[DFT-r2SCAN] Sc2TiZn6 (P6/mmm, #191): bulk modulus = 93 GPa
[DFT-r2SCAN] CaAu3Ni2 (P6/mmm, #191), fixed BaAu3Ni2 cell: bulk modulus = 83 GPa
[DFT (LDA)] K2HgSnSe4 (I-42m): bulk modulus = 28 GPa
[DFT-r2SCAN] Ca2Co2Br (P63/mmc, #194): bulk modulus = 52 GPa
[MACE-MPA-0 (machine-learned potential)] VCo5Al2 (R-3m, #166): bulk modulus = 207 GPa
[DFT-r2SCAN] W2Ir3Zn (P4/mmm, #123): bulk modulus = 297 GPa
[DFT-r2SCAN] Zr5Co2Pd13 (P4/m, #83): bulk modulus = 182 GPa
[DFT-PBEsol] TaIr3 (Pmmn): bulk modulus = 350 GPa